First-principles data

## Sr3Ga2O6 (I4/mmm, tetragonal)
DFT-r2SCAN results
heat capacity at constant volume (50 K): 38 J/(mol K)
heat capacity at constant volume (100 K): 110 J/(mol K)
heat capacity at constant volume (200 K): 192 J/(mol K)
heat capacity at constant volume (298 K): 228 J/(mol K)
heat capacity at constant volume (600 K): 261 J/(mol K)
heat capacity at constant volume (1000 K): 270 J/(mol K)

## CaLaGaO4 (Pnma, orthorhombic)
DFT-r2SCAN results
heat capacity at constant volume (50 K): 22.4 J/(mol K)
heat capacity at constant volume (100 K): 62.3 J/(mol K)
heat capacity at constant volume (200 K): 115.5 J/(mol K)
heat capacity at constant volume (298 K): 140.7 J/(mol K)
heat capacity at constant volume (600 K): 164.5 J/(mol K)
heat capacity at constant volume (1000 K): 170.8 J/(mol K)

## K2FeP2O7 (P-421m, tetragonal)
r2SCAN+U results
heat capacity at constant volume (50 K): 53 J/(mol K)
heat capacity at constant volume (100 K): 110 J/(mol K)
heat capacity at constant volume (200 K): 173 J/(mol K)
heat capacity at constant volume (298 K): 210 J/(mol K)
heat capacity at constant volume (600 K): 264 J/(mol K)
heat capacity at constant volume (1000 K): 284 J/(mol K)

## CrSnVO6 (P42nm)
r2SCAN+U results
heat capacity at constant volume (50 K): 14.4 J/(mol K)
heat capacity at constant volume (100 K): 53.1 J/(mol K)
heat capacity at constant volume (200 K): 124.2 J/(mol K)
heat capacity at constant volume (298 K): 164.7 J/(mol K)
heat capacity at constant volume (600 K): 206.1 J/(mol K)
heat capacity at constant volume (1000 K): 217.8 J/(mol K)

## Sr2TcO4 (I4/mmm, tetragonal)
DFT-r2SCAN results
heat capacity at constant volume (50 K): 28.0 J/(mol K)
heat capacity at constant volume (100 K): 72.1 J/(mol K)
heat capacity at constant volume (200 K): 121.1 J/(mol K)
heat capacity at constant volume (298 K): 143.5 J/(mol K)
heat capacity at constant volume (600 K): 165.2 J/(mol K)
heat capacity at constant volume (1000 K): 170.8 J/(mol K)

## Li3CeSb2 (P-3m1, trigonal)
DFT-r2SCAN results
heat capacity at constant volume (50 K): 45.0 J/(mol K)
heat capacity at constant volume (100 K): 86.4 J/(mol K)
heat capacity at constant volume (200 K): 123.6 J/(mol K)
heat capacity at constant volume (298 K): 136.2 J/(mol K)
heat capacity at constant volume (600 K): 145.8 J/(mol K)
heat capacity at constant volume (1000 K): 148.2 J/(mol K)

## CuCoPdO4 (Imma, orthorhombic)
r2SCAN+U results
heat capacity at constant volume (50 K): 14.7 J/(mol K)
heat capacity at constant volume (100 K): 43.4 J/(mol K)
heat capacity at constant volume (200 K): 95.9 J/(mol K)
heat capacity at constant volume (298 K): 128.1 J/(mol K)
heat capacity at constant volume (600 K): 160.3 J/(mol K)
heat capacity at constant volume (1000 K): 169.4 J/(mol K)

## MgCdTeSe (Cc, monoclinic)
r2SCAN+rVV10 results
heat capacity at constant volume (50 K): 40.8 J/(mol K)
heat capacity at constant volume (100 K): 69.2 J/(mol K)
heat capacity at constant volume (200 K): 89.2 J/(mol K)
heat capacity at constant volume (298 K): 94.8 J/(mol K)
heat capacity at constant volume (600 K): 98.4 J/(mol K)
heat capacity at constant volume (1000 K): 99.2 J/(mol K)